First-principles data

According to r²SCAN+rVV10, Bi2In3S7 (bismuth indium sulfide) (Cmc21) has an average QTAIM atomic volume of Bi of 22.9 Å3, an average QTAIM atomic volume of In of 18.3 Å3 and an average QTAIM atomic volume of S of 27.6 Å3.
According to r²SCAN, NiPdZn4 intermetallic (C2/m) has an average QTAIM atomic volume of Ni of 12.8 Å3, an average QTAIM atomic volume of Pd of 17.1 Å3 and an average QTAIM atomic volume of Zn of 12.2 Å3.
According to r²SCAN+U, Na4Sc3MoO8 (sodium scandium molybdenum oxide) (R-3m) has an average QTAIM atomic volume of Na of 7.8 Å3, an average QTAIM atomic volume of Sc of 8.3 Å3, an average QTAIM atomic volume of Mo of 12.8 Å3 and an average QTAIM atomic volume of O of 14.7 Å3.
At the r²SCAN level, BaIn6 intermetallic (Cmcm) shows an average QTAIM atomic volume of Ba of 29.4 Å3 and an average QTAIM atomic volume of In of 30.2 Å3.